At the optB88-vdW level, the Cd_Ba^0 defect in Ba2CdSb2 [Ibam, no. 72] (30-site supercell) shows a calculated gap between filled and empty levels of 0.089 eV.
At the GGA-PBEsol level, the Ge_i^0 defect in Sn4Ge3Si9 [Pm, no. 6] (32-site supercell) shows a calculated gap between filled and empty levels of 0.000 eV.
According to optPBE-vdW, TiMnCoGe [F-43m, no. 216] has a calculated gap between filled and empty levels of 0.116 eV.
According to DSH, the Y_Hf defect (site 1 of 2) in Hf3GeO8 [P2/m, no. 10] (sublattice concentration 1/6) has a calculated gap between filled and empty levels of 4.092 eV, a net spin moment of the cell of 1 μB and a largest spin moment on one atom of 0.899 μB.
At the HSE06 hybrid DFT level, the Cl_Se defect (site 4 of 6) in CaAsSe3 [P1, no. 1] (sublattice concentration 1/18) shows a calculated gap between filled and empty levels of 0.000 eV.
According to rMS-RPBEl, the I_Se defect in chalcopyrite CuBSe2 (sublattice concentration 1/16) has a calculated gap between filled and empty levels of 0.515 eV.
According to r2SCAN meta-GGA, YCu4In [F-43m, no. 216] has a calculated gap between filled and empty levels of 0.000 eV.
According to r2SCAN50, the V_F^0 defect (2-fold site) in AgNi2GaF8 [Cmmm, no. 65] (24-site supercell) has a calculated gap between filled and empty levels of 3.983 eV, a net spin moment of the cell of 7 μB and a largest spin moment on one atom of 1.873 μB.